{"compound": "silicon disulfide (SiS2)", "space_group": "I-43m, no. 217", "measured": "SiS2 (Ibam): heat capacity 77.5 J/(mol K) (298 K)", "method": "a learned potential, harmonic, at constant volume, without any electrons' part, on a structure that the potential relaxed and DFT didn't", "harmonic heat capacity at 298 K by a learned potential [J/(mol K)]": 60.0}
{"compound": "Lu2O5Zr", "space_group": "Cmcm, no. 63", "method": "PET-MAD, harmonic, at constant volume, on a structure that the potential relaxed and DFT didn't", "harmonic heat capacity at 298 K by a learned potential [J/(mol K)]": 159.2}
{"compound": "InPSc2", "space_group": "P6_3/mmc, no. 194", "system": "at: M", "method": "a learned potential, harmonic, at constant volume, without any electrons' part, on a structure that the potential relaxed and DFT didn't", "harmonic heat capacity at 298 K by a learned potential [J/(mol K)]": 90.8}
{"compound": "BaCa2P2", "space_group": "P-3m1", "method": "a learned potential, harmonic, at constant volume, on a structure that the potential relaxed and DFT didn't", "harmonic heat capacity at 298 K by a learned potential [J/(mol K)]": 116.5}
{"compound": "La3GaP4", "space_group": "P21/m", "method": "PET-MAD, harmonic, at constant volume, on a structure that the potential relaxed and DFT didn't", "harmonic heat capacity at 298 K by a learned potential [J/(mol K)]": 186.4}
{"compound": "BMgNaO3", "space_group": "C2/c, no. 15", "method": "a learned potential, harmonic, at constant volume, on a structure that the potential relaxed and DFT didn't", "harmonic heat capacity at 298 K by a learned potential [J/(mol K)]": 100.8}
{"compound": "N4TiZr2", "space_group": "Pnma, no. 62", "method": "PET-MAD, harmonic, at constant volume, on a structure that the potential relaxed and DFT didn't", "harmonic heat capacity at 298 K by a learned potential [J/(mol K)]": 128.8}
{"compound": "Hg5SeTe4", "space_group": "I-4, no. 82", "method": "a learned potential, harmonic, at constant volume, without any electrons' part, on a structure that the potential relaxed and DFT didn't", "harmonic heat capacity at 298 K by a learned potential [J/(mol K)]": 244}
{"compound": "BaF8W", "space_group": "P4/nmm, no. 129", "method": "PET-MAD, harmonic, at constant volume, on a structure that the potential relaxed and DFT didn't", "harmonic heat capacity at 298 K by a learned potential [J/(mol K)]": 202}
{"compound": "AgBe2InTe4", "space_group": "Pc, no. 7", "method": "a learned potential, harmonic, at constant volume, on a structure that the potential relaxed and DFT didn't", "harmonic heat capacity at 298 K by a learned potential [J/(mol K)]": 180.0}
{"compound": "sodalite-type tetracalcium trialuminate (Ca4Al6O13)", "method": "a learned potential, harmonic, at constant volume, without any electrons' part, on a structure that the potential relaxed and DFT didn't", "harmonic heat capacity at 298 K by a learned potential [J/(mol K)]": 396}
{"compound": "MgMoO", "space_group": "P4/nmm", "method": "PET-MAD, harmonic, at constant volume, on a structure that the potential relaxed and DFT didn't", "harmonic heat capacity at 298 K by a learned potential [J/(mol K)]": 61.5}
{"compound": "BaSiZn", "space_group": "P6_3/mmc, no. 194", "method": "a learned potential, harmonic, at constant volume, on a structure that the potential relaxed and DFT didn't", "harmonic heat capacity at 298 K by a learned potential [J/(mol K)]": 71.1}
{"compound": "Cu8GeS12Sn3", "space_group": "P1, no. 1", "method": "a learned potential, harmonic, at constant volume, without any electrons' part, on a structure that the potential relaxed and DFT didn't", "harmonic heat capacity at 298 K by a learned potential [J/(mol K)]": 542}
{"compound": "IrO5Sr3", "space_group": "C2/c, no. 15", "method": "PET-OMat, harmonic, at constant volume, on a structure that the potential relaxed and DFT didn't", "harmonic heat capacity at 298 K by a learned potential [J/(mol K)]": 191.7}
{"compound": "GeY2", "space_group": "I2_12_12_1, no. 24", "method": "PET-OMat, harmonic, at constant volume, on a structure that the potential relaxed and DFT didn't", "harmonic heat capacity at 298 K by a learned potential [J/(mol K)]": 72.3}